Simulation summary

## tetragonal Al1 Ca3 N3 (space group P4/mmm)
DFT-HSE06 results
volume per atom: 16.3 A^3/atom

## cubic cobalt diselenide
LAK results
Co spin magnetic moment ms: 2.45 Bohr magnetons

## C8H6BrN3O2 (space group P-1)
r2SCAN+rVV10 results
mean C Bader volume: 8.0 Å3
mean H Bader volume: 5.6 Å3
mean O Bader volume: 18.2 Å3
mean N Bader volume: 13.1 Å3
mean Br Bader volume: 35.5 Å3

## orthorhombic Mn2 Sc6 Sn1 (space group Immm)
DFT-r2SCAN results
volume per atom: 21.8 A^3/atom

## monoclinic Ag1 Au4 Cu1 (space group C2/m)
DFT-r2SCAN results
real dielectric function ε1(633 nm): -10
ε″(633 nm): 4.2

## ε-oxovanadium(V) phosphate (space group Cc)
DFT-r2SCAN results
remark: signs depend on the cell's orientation
piezoelectric coefficient d31: 1.4 pC/N
piezoelectric coefficient d32: -1.2 pC/N
piezoelectric coefficient d33: 14.3 pC/N
piezoelectric coefficient d35: 16.4 pC/N

## rhombohedral Ba2 Br6 K1 Tl1 (space group R3)
SCAN results
average electron effective mass: 1.18 m_e

## monoclinic K3 Sc1 Se6 U2 (space group C2/m)
r2SCAN+rVV10 results
convex hull distance ΔE_hull: 11 meV/atom
cohesive energy of the solid: 4.64 eV per atom
density: 5.34 g/cm3
energy of formation including the spin-orbit interaction: -1.688 eV per atom

## CaTe2 (space group I4/mcm)
r2SCAN + spin-orbit coupling results
remark: The undoped crystal's own electrons and holes change the coefficient by 10 μV/K or more up to 10¹⁸ per cm³ at 300 K, up to 10¹⁹ at 600 K and up to 10²⁰ at 900 K, and the second set's often at heavier doping and lower temperature too. Those values, of which some even have their sign reversed, hang on the gap, and on giving electrons and holes the same relaxation time. r2SCAN usually makes a gap too narrow. HSE06 gives these bands a gap of 0.58 eV
Seebeck coefficient Sa of the undoped material at 300 K: -34 uV/K
Seebeck coefficient Sa of the undoped material at 600 K: -68 uV/K
Seebeck coefficient Sa of the undoped material at 900 K: -67 uV/K
Seebeck coefficient along c at zero doping and T = 300 K: 177 uV/K
Seebeck coefficient along c at zero doping and T = 600 K: 109 uV/K
Seebeck coefficient along c at zero doping and T = 900 K: 83 uV/K

## trigonal Cd2 Na1 Te4 Y1 (space group P-3m1)
DD-r2SCANH with spin-orbit coupling results
excess of the smallest direct bandgap over the fundamental bandgap at the DD-r2SCANH level: 0.17 eV

## Cd(OH)F (space group R3m)
DFT-HSE06 results
calculated smallest direct gap: 4.00 eV

## orthorhombic C2 Li1 N4 Y1 (space group Pbcn), holes
r2SCAN + spin-orbit coupling results
S (600 K, doping 1e+18 cm⁻³): 739 uV/K
S (600 K, doping 1e+19 cm⁻³): 541 uV/K
S (600 K, doping 1e+20 cm⁻³): 346 uV/K
S (600 K, doping 1e+21 cm⁻³): 170 uV/K

## perovskite cupric selenite, (001) surface plane, outermost layer O, subsurface 2 O
DFT-r2SCAN results
specific surface energy: 0.23 J/m2

## monoclinic Cs1 K1 Sn1 Zn1 (space group P21/m)
DFT-r2SCAN results
electric field gradient Vzz at Sn: -2.24 ×10²¹ V/m²
ηQ(Sn): 0.35

## F-43m BN (111)B with a P63/mmc BaAgP (0001) overlayer
r2SCAN+rVV10 results
shortest interatomic distance across the interface: 1.91 Å

## Cmcm Hf3AlN (001)/Fd-3m C (111) interface
r2SCAN+rVV10 with HSE06 band edges results
remark: this method failed a lab check: a barrier's change between two metals on one substrate
n-SBH: 4.07 eV
p-SBH: 1.23 eV

## La3Ga3Al2SnO14 (space group P321)
DFT-r2SCAN results
dE_g/dP: 45.6 meV/GPa
calculated volume deformation potential of the band gap aV: -6.28 eV
calculated aV (lowest direct gap): -5.50 eV
bulk modulus of elasticity: 138 GPa

## rhombohedral As1 Te1 Y2 (space group R-3m), at the lattice parameters of Sc2AsTe
DFT-r2SCAN results
lowest zone-centre optic mode frequency (negative when imaginary): 162.1 cm⁻¹

## orthorhombic Ge1 N4 Sn1 Zn2 (space group Pmn21), absolute temperature 600 K
DFT-r2SCAN results
median MFP of heat-carrying phonons: 160 nm
median speed of heat-carrying phonons: 3.3 km/s
κ-weighted median phonon relaxation time: 40 ps

## Nd3BeCrS7 (space group P63)
DFT-r2SCAN results
remark: 4f levels left out
calculated smallest direct gap: 1.47 eV

## tetragonal Al5 Rh4 Ru1 (space group P4/mmm)
DFT-r2SCAN results
lowest zone-centre optic mode frequency (negative when imaginary): 81.32 cm⁻¹

## monoclinic As4 Ca2 In2 Sr1 (space group C2/m)
DFT-r2SCAN results
ΔHf: -0.99 eV per atom

## tetragonal Bi1 In1 Sn2 Te4 (space group I-4m2)
r2SCAN+rVV10 results
Bi 6s partial density of states at the Fermi level per eV per Bi atom: 0.009
Bi 6p partial density of states at the Fermi level per eV per Bi atom: 0.48
In 5s partial density of states at the Fermi level per eV per In atom: 0.20
In 5p partial density of states at the Fermi level per eV per In atom: 0.074
Sn 5s partial density of states at the Fermi level per eV per Sn atom: 0.032
Sn 5p partial density of states at the Fermi level per eV per Sn atom: 0.14

## Bi2O2S (space group Pnnm)
HSE06 + spin-orbit coupling results
undoped Seebeck coefficient at 900 K in the density-of-states scattering model: -681 uV/K

## rhombohedral O12 Pm6 Tc1 (space group R-3)
DFT-r2SCAN results
remark: 4f levels left out
convex hull distance ΔE_hull: 6 meV/atom
density: 6.86 g/cm3
total magnetic moment without the 4f contribution: 1 μB per formula unit

## cubic Ga1 Pd1 Sc1 Zn1 (space group F-43m)
DFT-r2SCAN results
plasma energy: 4.84 eV
r.m.s. Fermi speed: 6.29 ×10⁵ m/s
product of resistivity and mean free path: 13.7 ×10⁻¹⁶ Ω m²

## tetragonal Co1 Sc1 Zr2 (space group P4mm)
DFT-r2SCAN results
shortest Sc–Co distance: 2.75 Å
shortest Zr–Co distance: 2.76 Å
smallest zirconium–zirconium separation d_min: 3.14 Å

## tetragonal Au1 Ni1 Pd2 (space group P4/mmm), (110) surface plane, 5.9 Å thin film
DFT-HSE06 results
remark: doubtful: it includes the strain energy of another functional's geometry
specific surface energy: 1.19 J/m2

## monoclinic Ca1 Ni1 O8 S2 (space group C2/m)
r2SCAN+U results
volume per atom: 12.1 A^3/atom

## monoclinic Cu4 Mg1 O3 (space group C2/c)
DFT-r2SCAN results
ΔHf: -1.02 eV per atom

## Ca3Ni4As4 (space group Immm)
DFT-r2SCAN results
volume per atom: 17.7 A^3/atom

## hexagonal Ba1 Br1 H1 O1 (space group P63mc)
MACE-MPA-0 (machine-learned potential) results
single-crystal elastic constant C44: 4.13 GPa
Poisson's ratio from the Hill-averaged bulk and shear moduli: 0.370
longitudinal wave velocity of the polycrystalline aggregate: 3.185 km/s
aggregate shear-wave velocity VS: 1.447 km/s
Debye temperature from elastic wave velocities: 167.1 K